Computed values

Within DFT-r2SCAN, a W-for-Ti substitution (W(Ti)) in TiIrRhGa [I-4m2, #119] (1 out of 8) is found to have an electronic density of states near the Fermi level (within about 0.4 eV) of 0.327 states/eV per atom.
La8P3Te4S [R-3m, #166] was studied in r²SCAN+rVV10, where its optical absorption per unit volume of a small spherical particle in water between 400 and 700 nm equals 8.5 μm²/μm³ and its optical absorption per unit volume of a small spherical particle in water between 700 and 1350 nm equals 20 μm²/μm³.
KAgScTe3 [P21/m] was studied in r²SCAN+rVV10, where its K 3p PDOS per atom integrated over occupied states equals 6.0, its band center ε_3p − EF of occupied K states equals -13.81 eV, its Ag 4d PDOS per atom integrated over occupied states equals 9.8, its band center ε_4d − EF of occupied Ag states equals -4.15 eV, its Sc 3d PDOS per atom integrated over occupied states equals 1.7 and its band center ε_3d − EF of occupied Sc states equals -1.77 eV.
Measurements on Ba2YCu3O7 (Pmmm) find a work function of 6.1 eV (approximate). Within DFT-r2SCAN, the (010) surface plane of Y-123 [Pmmm, #47] (Cu3O4-terminated, with Ba2YO3 beneath) is found to have a work function Φ of 6.16 eV.
MgAg2In [Fm-3m, #225] was studied in DFT-r2SCAN, where its average Bader volume of Mg equals 6.3 Å³, its average Bader volume of Ag equals 23.6 Å³ and its average Bader volume of In equals 21.4 Å³.
Within DFT-r2SCAN, HfNbMo2C4 [Pmm2, #25] is found to have a mass per unit volume of 9.613 g/cm3, an avg. NN distance rNN of 2.204 Å, a unit-cell edge length a of 3.147 Å, a b of 4.459 Å, a cell length c of 6.296 Å and an average distance from the Mo site to its 6 nearest neighbors of 2.213 Å.
La3OsO7 [Cmcm] was studied in DFT-r2SCAN, where its stiffness coefficient c11 equals 265 GPa, its stiffness coefficient c12 equals 103 GPa, its stiffness coefficient c13 equals 114 GPa, its stiffness coefficient c22 equals 164 GPa, its stiffness coefficient c23 equals 45.7 GPa and its stiffness coefficient c33 equals 261 GPa.
Ca2AlMoO6 [P21/c] was studied in r²SCAN+U, where its density of states effective mass for electrons equals 2.9 mₑ, its electron effective density of states (Nc) at 300 K equals 1.2e+20 cm^-3, its energy of the next same-spin conduction band above the lowest conduction band equals 0.00 eV, its separation between Ec↑ and Ec↓ equals 0.58 eV, its mh* equals 4.9 mₑ and its effective hole mass for density of states calculations equals 6.4 mₑ.
Within HSE06 + spin-orbit coupling, positive charge carriers (holes) in Zn2SiSe4 [I-42m, #121] is found to have a Seebeck coefficient at 600 K and a carrier concentration of 1e+18 cm⁻³ of 763 μV K⁻¹, a Seebeck coefficient at 600 K and a carrier concentration of 1e+19 cm⁻³ of 564 μV K⁻¹, a Seebeck coefficient at 600 K and a carrier concentration of 1e+20 cm⁻³ of 368 μV K⁻¹ and a Seebeck coefficient at 600 K and a carrier concentration of 1e+21 cm⁻³ of 180 μV K⁻¹.
Ag4In [Fdd2, #43] was studied in DFT-r2SCAN, where its plasma frequency equals 6.54 eV, its vF,rms equals 11.2 ×10⁵ m/s, its ρλ equals 13.4 ×10⁻¹⁶ Ω m², its ωp,min equals 6.53 eV, its max. plasma freq. equals 6.55 eV and its ρλ product along the best axis equals 13.1 ×10⁻¹⁶ Ω m².
Within r²SCAN+rVV10, TlAuSe2 [P4/mbm, #127] is found to have a calculated band gap of 0.00 eV.
NaTl2Rh3F12 [R-3m] was studied in DFT-r2SCAN, where its density of states effective mass for electrons equals 9.2 mₑ, its electron effective density of states (Nc) at 300 K equals 7e+20 cm^-3, its gap to the next-higher conduction band equals 0.00 eV, its mh* equals 8.3 mₑ, its effective hole mass for density of states calculations equals 15 mₑ and its Nv at 300 K equals 1.4e+21 cm^-3.
The (110) surface plane of Co4Pt [I4/m, #87] (Co-terminated, with Co and Pt beneath) was studied in DFT-r2SCAN, where its change in distance of the outermost Co atoms from the slab midplane on relaxation equals -0.20 Å.
Hf2ZrTiO8 [P-42m, #111] ((001) plane strained biaxially by -1%) was studied in DFT-r2SCAN, where its energy difference ΔE with respect to the unstrained lattice equals 3.600 meV atom⁻¹ and its mean in-plane normal stress in the tension-positive convention equals -4.888 GPa.
Within HSE06 + spin-orbit coupling, positive charge carriers (holes) in LuWO4Cl [P-1, #2] is found to have a (PF/τ)_max (300 K) of 23 ×10¹⁰ W/(m K² s), a (PF/τ)_max (600 K) of 31 ×10¹⁰ W/(m K² s) and a (PF/τ)_max (900 K) of 33 ×10¹⁰ W/(m K² s).
Y6AgSe5 [C2/m, #12] was studied in DFT-r2SCAN, where its optical absorption per unit volume of a small spherical particle in water between 400 and 700 nm equals 36 μm²/μm³ and its optical absorption per unit volume of a small spherical particle in water between 700 and 1350 nm equals 6.7 μm²/μm³.